Calculated properties

compound & space group & system & theory & remark & (2+/1+) level relative to the valence band maximum [eV] & (2+/1+) level's depth below the conduction band minimum [eV] \\
\hline
CdGeN2 & Pna21 & interstitial Ge & DFT-HSE06 & further charges may be stable & 2.20 & 0.07 \\